1. Tl2Nb3TeS6 [P-62m]: DFT-r2SCAN N(EF) including spin-orbit coupling 0.43 per eV per atom
2. B-type scandium oxide [No. 12]: DFT-r2SCAN elastic constant C11 249 GPa, elastic constant C12 142 GPa, elastic constant C13 132 GPa, elastic constant C22 341 GPa, elastic constant C23 103 GPa, elastic constant C33 376 GPa